DFT results

HSE06 predicts that Fe on Ga's site next to Sn on Ga's site in beta-Ga2O3 (C2/m) has a complex binding energy (positive if bound) for (Fe_Ga–Sn_Ga)^{+} formed from Fe_Ga^{0} + Sn_Ga^{+} of 0.03 eV and a complex binding energy (positive if bound) for (Fe_Ga–Sn_Ga)^{0} formed from Fe_Ga^{-} + Sn_Ga^{+} of 0.46 eV. HSE06 predicts that the In_Zn-Si_Zn complex in B4 zinc oxide has a complex binding energy (positive if bound) for p-type limit, EF = Ev of -0.94 eV, a complex binding energy (positive if bound) for EF = Ev + Eg/2 of -0.94 eV, a complex binding energy (positive if bound) for n-type limit, EF = Ec of -0.94 eV and a complex binding energy (positive if bound) for neutral defects of -0.94 eV. PBE0 gives the Lu_Hf-Si_Hf complex in baddeleyite-type hafnia (remark: some electrons of Lu_Hf–Si_Hf(-2) may be the host's own) a complex binding energy (positive if bound) for (Lu_Hf–Si_Hf)^{2-} formed from Lu_Hf^{-} + Si_Hf^{-} of 0.07 eV. HSE06 predicts that the C_Si-Cu_i complex in quartz (silica) (P3_221, No. 154) (remark: the host may rearrange around C_Si–Cu_i(-1); C_Si–Cu_i can rearrange into a lower defect; the host may rearrange around Cu_i(-1)) has a complex binding energy (positive if bound) for (C_Si–Cu_i)^{-} formed from C_Si^{0} + Cu_i^{-} of 1.84 eV. PBE0 predicts that the La_Zr-Ti_Zr complex in monoclinic zirconium dioxide (remark: the host may rearrange around La_Zr–Ti_Zr(+2); the host may rearrange around La_Zr(+1)) has a complex binding energy (positive if bound) for (La_Zr–Ti_Zr)^{2+} formed from La_Zr^{+} + Ti_Zr^{+} of 0.48 eV. HSE06 gives the Al_Si-La_Zr complex in ZrSiO4 (zirconium silicate) (I4_1/amd, No. 141) (remark: the host may rearrange around Al_Si–La_Zr(+1)) a complex binding energy (positive if bound) for (Al_Si–La_Zr)^{+} formed from Al_Si^{+} + La_Zr^{0} of 0.63 eV. HSE06 gives the Al_Si-Ge_Si complex in diamond cubic silicon (Fd-3m, No. 227) a complex binding energy (positive if bound) for p-type limit, EF = Ev of 0.05 eV, a complex binding energy (positive if bound) for EF = Ev + Eg/2 of 0.05 eV, a complex binding energy (positive if bound) for n-type limit, EF = Ec of 0.05 eV and a complex binding energy (positive if bound) for neutral defects of 0.05 eV. PBE0 gives Y on Zr's site next to a vacancy of O in HfZrO4 (Pc) (an ordered alloy) a complex binding energy (positive if bound) for (Y_Zr–V_O)^{2+} formed from Y_Zr^{0} + V_O^{2+} of 0.49 eV, a complex binding energy (positive if bound) for (Y_Zr–V_O)^{+} formed from Y_Zr^{-} + V_O^{2+} of 0.65 eV, a complex binding energy (positive if bound) for (Y_Zr–V_O)^{0} formed from Y_Zr^{-} + V_O^{+} of 0.51 eV, a complex binding energy (positive if bound) for (Y_Zr–V_O)^{-} formed from Y_Zr^{-} + V_O^{0} of -0.04 eV and a complex binding energy (positive if bound) for (Y_Zr–V_O)^{3-} formed from Y_Zr^{-} + V_O^{2-} of -0.24 eV.